| Crystal | Space group | Method | Result |
|---|---|---|---|
| triclinic V₂O₅·3H₂O | P1 | r2SCAN+rVV10 | unit-cell volume 473.8 Å³; number of atoms in the cell 48 |
| orthorhombic Ti-Pt compound TiPt₅ | Cmmm | EAM (force field) | unit-cell volume (12 atoms) 184.0 Å³ |
| ScCoAl | P-62m | r2SCAN | unit-cell volume 140.6 Å³; number of atoms in the cell 9 |
| Ru2SiP | Pmc21 | r2SCAN | unit-cell volume (8 atoms) 106.4 Å³ |
| orthorhombic ruthenium silicide Ru₂Si | Pnma | r2SCAN+D3(BJ) | unit-cell volume (Z = 4) 153.9 Å³; volume per atom 12.83 Å³ |
| LaScGa2 | P4/mmm | r2SCAN | unit-cell volume 89.76 Å³; number of formula units Z 1 |
| wurtzite BP | - | PBEsol | unit-cell volume (4 atoms) 46.20 Å³ |
| trigonal lithium gallium sulfide LiGaS₂ | P3m1 | PET-MAD-S 1.6 (machine-learned potential) | unit-cell volume (4 atoms) 79.99 Å³; volume per atom 20.00 Å³ |
| tetragonal Mg-Ga compound MgGa | I4₁/a | r2SCAN | unit-cell volume 606.7 Å³; number of atoms in the cell 32 |
| Si2ZrTiO8 | Cmm2 | PBEsol | unit-cell volume (24 atoms) 230.7 Å³; volume per atom 9.614 Å³ |
| trigonal Cu₂TeSe | P3m1 | MACE-MPA-0 (machine-learned potential) | unit-cell volume (12 atoms) 273.0 Å³ |
| cubic gold germanide AuGe₂ | Fm-3m | PBEsol | unit-cell volume (12 atoms) 238.2 Å³ |
| green phase CuTm₂BaO₅ | - | r2SCAN+rVV10 | unit-cell volume (36 atoms) 467.3 Å³; volume per atom 12.98 Å³ |
| C14H12N2O4Pb | P-1 | r2SCAN+rVV10 | unit-cell volume (66 atoms) 643.5 Å³ |
| orthorhombic scandium molybdenum nitride ScMoN₃ | Ama2 | MACE-MPA-0 (machine-learned potential) | unit-cell volume (20 atoms) 266.4 Å³ |
| InSnSiN3 | Pna21 | r2SCAN+rVV10 | unit-cell volume (24 atoms) 370.3 Å³ |
| cubic Cu | Fm-3m | PBE | unit-cell volume 48.72 Å³; number of atoms in the cell 4 |
| rhombohedral Al₃B₂P₄Sb | R3m | MACE-MPA-0 (machine-learned potential) | unit-cell volume (hexagonal axes, Z = 3) 543.2 Å³ |
| monoclinic AuSi₁₅C₁₆ | Cm | r2SCAN | unit-cell volume (64 atoms) 680.3 Å³ |
| CsCl-type LuPd | Pm-3m | PBE | unit-cell volume (Z = 1) 40.92 Å³ |
| hexagonal Mg-Y-Zn-Al compound Mg₃Y₃Zn₂Al | P-62m | LDA | unit-cell volume (9 atoms) 194.0 Å³ |
| tetragonal Hf₂Ge₂SeS | P4mm | HSE06 | unit-cell volume 108.2 Å³; number of atoms in the cell 6 |
| γ-Ge₃N₄ | Fd-3m | HSE06 | unit-cell volume (Z = 8) 549.4 Å³ |
| rhombohedral Pm-Mg-Cd-Bi compound PmMg₉Cd₆Bi₁₁ | R3m | r2SCAN | unit-cell volume (hexagonal axes) 2327 Å³; number of atoms in the cell 81; volume per atom 28.73 Å³ |
| BaMnSi | P213 | PBE | unit-cell volume (12 atoms) 312.1 Å³ |
| tetragonal Fe-Co compound Fe₇Co | I4/mmm | r2SCAN | unit-cell volume (16 atoms) 185.5 Å³ |
| rhombohedral AlGaGe₂Si₄Te₂ | R3m | r2SCAN+rVV10 | unit-cell volume (hexagonal axes) 736.5 Å³; number of atoms in the cell 30 |
| tetragonal GeNb₂GaSb₂ | P-4m2 | mBEEF | unit-cell volume (6 atoms) 111.2 Å³ |
| CoNiRu6 | Cmmm | PET-OMat-S (machine-learned potential) | unit-cell volume (16 atoms) 217.3 Å³ |
| monoclinic W-Mo compound WMo₃ | P2/m | PBEsol | unit-cell volume 61.65 Å³; number of atoms in the cell 4; volume per atom 15.41 Å³ |
| Na4SnS4 | P-421c | PET-OMAD-S (machine-learned potential) | unit-cell volume (18 atoms) 422.3 Å³; volume per atom 23.46 Å³ |
| PbSi3O8 | Immm | PET-OMAD-S (machine-learned potential) | unit-cell volume 225.1 Å³; number of formula units Z 2 |